First-principles data

AsCsNa2 [R3m] (same cell size and shape as CsNa2P) was studied in HSE06, where its computed minimum direct energy gap equals 0.536 eV.

Os on top of diamond(001) was studied in r²SCAN, where its interfacial energy γ equals 4.46 J m⁻².

C7H12N2O6 [P21] was studied in r²SCAN+rVV10, where its electron density-of-states effective mass equals 2.7 m₀, its NC (300 K) equals 1.1e+20 cm^-3, its energy separation to the next conduction band equals 0.68 eV, its effective mass of a hole (m*h) equals 3.4 m₀, its mh* (DOS) equals 7.7 m₀ and its hole effective density of states (Nv) at 300 K equals 5.3e+20 cm^-3.

Within r²SCAN+U, F34Fe7Pb7 [P-1] is found to have a net magnetization of 0.1 μ_B/atom.